formula	functional	remark	result
Pd<sub>16</sub>S<sub>7</sub> (110) [I-43m] covered by Li (110) [Im-3m]	r2SCAN+rVV10	-	separation work 2.81 J/m^2; shortest interatomic distance across the interface 2.18 angstrom; contact potential difference Φ(Li) − Φ(Pd<sub>16</sub>S<sub>7</sub>) -2.19 eV
BaO (100) [Fm-3m] covered by SrO (100) [Fm-3m]	r2SCAN+rVV10	-	separation work 0.415 J/m^2; shortest interatomic distance across the interface 2.67 angstrom; interfacial dipole shift 0.149 eV
Fm-3m Co2MnSi(110) on Fm-3m Au(110)	r2SCAN+rVV10	-	separation work 3.02 J/m^2; shortest interatomic distance across the interface 2.55 angstrom; contact potential difference Φ(Co<sub>2</sub>MnSi) − Φ(Au) -0.331 eV
Ag (001)/Zr-terminated SrZrO<sub>3</sub> (101)	r2SCAN+rVV10	this method failed a lab check: a work of adhesion's change between two substrates	ideal work of separation (W<sub>sep</sub>) 1.10 J/m^2; work of adhesion (capped at twice the metal surface energy) 1.10 J/m^2; Young contact angle θ<sub>Y</sub> 98 deg
Mg (0001)/V<sub>2</sub>C (110)	r2SCAN+rVV10	-	ideal work of separation (W<sub>sep</sub>) 2.48 J/m^2; work of adhesion (capped at twice the metal surface energy) 1.33 J/m^2; Young contact angle θ<sub>Y</sub> 0 deg; interface distance d<sub>int</sub> 1.65 angstrom
P21/c LaTaO4(100) on F-43m GaAs(110)	r2SCAN+rVV10	-	separation work 0.80 J/m^2; shortest interatomic distance across the interface 2.01 angstrom; interfacial dipole shift -1.64 eV
GaAs (111)B [F-43m] covered by RuAl<sub>2</sub> (001) [Fddd]	r2SCAN+rVV10	-	separation work 1.82 J/m^2; shortest interatomic distance across the interface 2.54 angstrom; interfacial dipole shift -0.742 eV
BaSi<sub>2</sub>O<sub>5</sub> (100) [Pnma] covered by TiB<sub>2</sub> (0001) [P6/mmm]	r2SCAN+rVV10	this method failed a lab check: work of separation	separation work 0.376 J/m^2
Pn-3m Ag2O(100) on P-3m1 SnSe2(0001)	r2SCAN+rVV10	-	separation work 0.867 J/m^2; shortest interatomic distance across the interface 2.57 angstrom
Nb<sub>5</sub>Te<sub>4</sub> (110) [I4/m] covered by Pd<sub>5</sub>B<sub>2</sub> (100) [C2/c]	r2SCAN+rVV10	-	separation work 1.71 J/m^2; shortest interatomic distance across the interface 2.50 angstrom; contact potential difference Φ(Pd<sub>5</sub>B<sub>2</sub>) − Φ(Nb<sub>5</sub>Te<sub>4</sub>) 0.56 eV
In (101)/TaB (111)	r2SCAN+rVV10	-	ideal work of separation (W<sub>sep</sub>) 2.28 J/m^2; work of adhesion (capped at twice the metal surface energy) 1.03 J/m^2; Young contact angle θ<sub>Y</sub> 0 deg; interface distance d<sub>int</sub> 2.16 angstrom
Cmcm SnSe(111) on Pca21 HfO2(110)	r2SCAN+rVV10	-	separation work 1.38 J/m^2; shortest interatomic distance across the interface 2.14 angstrom; interfacial dipole shift 1.16 eV
NbPd<sub>3</sub> (112) [I4/mmm] covered by In (101) [I4/mmm], coincidence cell 3	r2SCAN+rVV10	-	separation work 2.54 J/m^2; shortest interatomic distance across the interface 2.59 angstrom; contact potential difference Φ(In) − Φ(NbPd<sub>3</sub>) -1.00 eV
Pmmn Cu3Sn(001) on Im-3m W(100)	r2SCAN+rVV10	-	separation work 3.96 J/m^2; shortest interatomic distance across the interface 2.56 angstrom; contact potential difference Φ(Cu<sub>3</sub>Sn) − Φ(W) 0.260 eV
GaAs (110) [F-43m] covered by InGaAs<sub>2</sub> (100) [P-4m2] [zincblende (110)]	r2SCAN+rVV10	-	separation work 1.63 J/m^2; shortest interatomic distance across the interface 2.43 angstrom; potential step due to the interface dipole 0.07 eV
WS<sub>2</sub> (0001) [P6<sub>3</sub>/mmc] covered by ZnF<sub>2</sub> (101) [P4<sub>2</sub>/mnm]	r2SCAN+rVV10	-	separation work 0.338 J/m^2; shortest interatomic distance across the interface 2.86 angstrom; interfacial dipole shift 0.444 eV